Compound; Symmetry; System; observed; Theory; Remark; Result
potassium barium manganese oxide KBaMnO4; Pnma; -; -; HSE06 hybrid DFT; -; sizes of the largest moments within atomic spheres (Mn) 1.55 μB
Zr3Ti4; P63/m; -; -; r2SCAN meta-GGA; -; energy of formation 0.1 eV per atom
SrF2 (strontium fluoride); P-62m; on the lattice of BaF2; -; HSE06 hybrid DFT; -; calculated smallest direct gap 7.933 eV
K3Bi(0001) [P6_3/mmc] with a CaSnF6(01-12) [R-3] overlayer; -; -; -; r2SCAN+rVV10; -; "work of separation 0.379 J/m²; shortest distance across 2.61 Å; interface dipole 1.73 eV"
amorphous Al2SiO5; -; Y on Al's site; -; HSE06 hybrid DFT; "this method failed its lab check; a learned potential made the glass; HSE06 spreads holes too much in silica; the carrier often lies away from the defect"; standard deviation over sites of the transition level above valence band (0/-1) 0.13 eV
gadolinium yttrium oxide Gd3YO6; R-3; -; -; HSE06, on the structure from r2SCAN; -; electronic permittivity 3.68
thallium calcium manganese bromide TlCaMnBr5; C2/c; -; -; r2SCAN+U+rVV10 shifted to the HSE06 gap; -; "onset of direct absorption at 1 per μm 4.95 eV; calculated onset above band gap 0.05 eV; onset of direct absorption at 10 per μm 5.21 eV; direct absorption at 589 nm 0.00 per μm; efficiency of an ideal solar cell 0.5 μm thick by direct absorption 0.0 %"
Nb(S2)(P2S6); Cmce; -; -; r2SCAN+rVV10; -; "bulk over shear modulus 1.41; longitudinal sound speed 3.51 km/s; transverse sound speed 2.11 km/s; mean sound speed 2.34 km/s; Debye temperature 236 K; minimum lattice thermal conductivity 0.50 W/(m K)"
Y2MgGeC; P4/mmm; -; -; r2SCAN meta-GGA; -; "interband ε2 (0.5 eV) 19; interband ε2 (0.75 eV) 17; interband ε2 (1 eV) 16; interband ε2 (1.25 eV) 16; interband ε2 (1.5 eV) 13; interband ε2 (2 eV) 18"
Ni2GeO4; Fd-3m; -; -; PBEsol+DMFT at 600 K; -; magnetic ions' share of the states at the poorer edge of that gap 0.00 %
C18H11ClN2S; P-1; -; -; r2SCAN+rVV10; -; "energy above hull 284 meV/atom; cohesive energy 5.35 eV/atom; density 1.50 g/cm³"
indium titanium selenide InTi3Se6; R-3; -; -; r2SCAN+rVV10; -; "shear modulus 18.8 GPa; Young's modulus 45.7 GPa; Poisson ratio 0.22; density 4.77 g/cm³; hydrostatic bulk modulus 20.7 GPa; universal anisotropy index 3.5"
La2Ni4Ga3; Cmce; -; -; r2SCAN meta-GGA; -; "plasma frequency 2.57 eV; rms Fermi velocity 2.43 ×10⁵ m/s; resistivity times mean free path 20.2 ×10⁻¹⁶ Ω m²; lowest plasma frequency 2.35 eV; highest plasma frequency 2.73 eV; resistivity times mean free path along best axis 18.5 ×10⁻¹⁶ Ω m²"
C14H12O8S4; P-1; at 3 GPa; -; r2SCAN+D3(BJ); -; calculated smallest direct gap 0.889 eV
strontium lanthanum silicide Sr2LaSi4; Immm; -; -; r2SCAN meta-GGA; -; "plasma frequency 3.16 eV; rms Fermi velocity 4.44 ×10⁵ m/s; resistivity times mean free path 23.4 ×10⁻¹⁶ Ω m²; lowest plasma frequency 2.32 eV; highest plasma frequency 4.11 eV; resistivity times mean free path along best axis 15.1 ×10⁻¹⁶ Ω m²"
Ag3SbS4; I-42m; -; -; r2SCAN + spin-orbit coupling; The undoped crystal's own electrons and holes change the coefficient by 10 μV/K or more up to 10¹⁹ per cm³ at 600 K and up to 10¹⁹ at 900 K, and the second set's often at heavier doping and lower temperature too. Those values, of which some even have their sign reversed, hang on the gap, and on giving electrons and holes the same relaxation time. r2SCAN usually makes a gap too narrow. HSE06 gives these bands a gap of 1.16 eV; "undoped Seebeck coefficient (300 K) -585 μV/K; undoped Seebeck coefficient (600 K) -262 μV/K; undoped Seebeck coefficient (900 K) -166 μV/K"
intermetallic YPt7; Fm-3m; -; -; r2SCAN meta-GGA; metallic, and in good metals electrons carry most of the heat; "bulk over shear modulus 3.72; longitudinal sound speed 4.02 km/s; transverse sound speed 1.79 km/s; mean sound speed 2.02 km/s; Debye temperature 238 K; minimum lattice thermal conductivity 0.66 W/(m K)"
vertical MoS2/GaS heterostructure of monolayers; -; -; -; r2SCAN+rVV10 with HSE06 band edges; -; electron barrier from the lower sheet into the upper -0.645 eV
manganese chromium fluoride MnCr2F8; I-42m; -; -; r2SCAN+U; -; "site moments (Mn) 4.22 μB; site moments (Cr) 2.40 μB"
LaF3 (lanthanum fluoride); P6_3/mmc; -; LaF3 (P-3c1): formation enthalpy -1761 kJ/mol (298 K); r2SCAN meta-GGA; -; energy of formation -4.5 eV per atom
LiLa2O3H; Immm; -; -; DFT (PBEsol); -; energy of formation -2.6 eV per atom
Sr2Cu(PO4)2; C2/m; -; -; Boltzmann equation in r2SCAN+U; without scattering by spins; "ratio of the best direction's lattice thermal conductivity to the worst's at 300 K by the Boltzmann equation in r2SCAN+U 1.30; lattice thermal conductivity in its worst direction at 300 K by the Boltzmann equation in r2SCAN+U 2.46 W/(m K); mean lattice thermal conductivity in r2SCAN+U at 300 K 2.90 W/(m K)"
PbN2I2; C2/m; -; -; r2SCAN + spin-orbit coupling; -; "valence spin splitting 0.00 meV; valence spin splitting coefficient α 0.00 eV Å; conduction spin splitting 0.00 meV; conduction spin splitting coefficient α 0.00 eV Å"
intermetallic Sc3IrPd2Sn3; P-62m; -; -; r2SCAN meta-GGA; -; "mean Bader charge (Sc) 1.60 e; mean Bader charge (Ir) -1.62 e; mean Bader charge (Pd) -1.46 e; mean Bader charge (Sn) -0.08 e"
barium bismuth phosphide Ba6BiP3; P2_1/m; -; -; HSE06 hybrid DFT; -; least vertical distance from the electrons' band to the next, near its edge, in HSE06, up to 5 eV 0.01 eV
Ta3N5(001) [Cmcm] with a Ba3SiO5(110) [I4/mcm] overlayer, lattice match 2; -; -; -; r2SCAN+rVV10; -; "work of separation 2.41 J/m²; shortest distance across 1.87 Å; interface dipole -0.900 eV"
intermetallic FeCo3Zn4; P4/mmm; -3% biaxial strain in the (001) plane; -; SevenNet-0 (machine-learned potential); -; "energy relative to the unstrained cell 15.75 meV/atom; mean in-plane stress, positive in tension -7.708 GPa"
ε-Bi2O3; Pccn; interstitial O; -; DD-RSH-CAM; -; "transition level above valence band (+2/+1) 0.88 eV; transition level below conduction band (+2/+1) 3.07 eV; transition level above valence band (-1/-2) 2.07 eV; transition level below conduction band (-1/-2) 1.87 eV"
K2Mn(CO3)2; R-3m; -; -; r2SCAN+U; -; volume 13 Å³ per atom
ordered Mg0.5Zn1.5Ga; Immm; -; -; r2SCAN meta-GGA; -; volume 17 Å³ per atom
intermetallic V3W4Mo; P4/mmm; -; -; r2SCAN meta-GGA; -; "interband ε2 (3 eV) 21; interband ε2 (5 eV) 23"
Na2ZnSiO4; Pc; -; -; r2SCAN meta-GGA; signs depend on the cell's orientation; "piezoelectric strain coefficient (d31) 0.4 pC/N; piezoelectric strain coefficient (d32) -0.4 pC/N; piezoelectric strain coefficient (d33) 0.1 pC/N; piezoelectric strain coefficient (d35) 6.7 pC/N"